DFT results

* hexagonal BaPt3AuGa (P-6m2): r2SCAN meta-GGA second-order elastic constant C11 169 GPa, second-order elastic constant C12 86.6 GPa, second-order elastic constant C13 112 GPa, second-order elastic constant C33 253 GPa, second-order elastic constant C44 33.3 GPa
* tetragonal LaFeC2 (P41): r2SCAN meta-GGA second-order elastic constant C11 237 GPa, second-order elastic constant C12 87.9 GPa, second-order elastic constant C13 68.2 GPa, second-order elastic constant C33 312 GPa, second-order elastic constant C44 76.5 GPa, second-order elastic constant C66 78.8 GPa
* orthorhombic TiRuAl (Cmcm): r2SCAN meta-GGA second-order elastic constant C44 116 GPa, second-order elastic constant C55 96.6 GPa, second-order elastic constant C66 114 GPa
* HfMn6Al6 (Imm2): r2SCAN meta-GGA second-order elastic constant C11 275 GPa, second-order elastic constant C12 25.6 GPa, second-order elastic constant C13 29.5 GPa, second-order elastic constant C22 224 GPa, second-order elastic constant C23 51.4 GPa, second-order elastic constant C33 202 GPa
* orthorhombic KYMo2O8 (Pbcn): r2SCAN meta-GGA second-order elastic constant C11 106 GPa, second-order elastic constant C12 20.8 GPa, second-order elastic constant C13 28.5 GPa, second-order elastic constant C22 32.4 GPa, second-order elastic constant C23 23.7 GPa, second-order elastic constant C33 71.7 GPa
* triclinic Tl4Nb2S11 (P-1): r2SCAN+rVV10 second-order elastic constant C44 8.2 GPa, second-order elastic constant C55 10.9 GPa, second-order elastic constant C66 12.4 GPa, second-order elastic constant C14 -3.8 GPa, second-order elastic constant C15 2.3 GPa, second-order elastic constant C16 -1.8 GPa
* Cu5Au6 (Immm): r2SCAN meta-GGA second-order elastic constant C44 55.8 GPa, second-order elastic constant C55 4.9 GPa, second-order elastic constant C66 62.0 GPa
* monoclinic Sc6Sb2As3Te (C2/m): r2SCAN meta-GGA second-order elastic constant C11 174 GPa, second-order elastic constant C12 32.9 GPa, second-order elastic constant C13 35.0 GPa, second-order elastic constant C22 144 GPa, second-order elastic constant C23 63.9 GPa, second-order elastic constant C33 143 GPa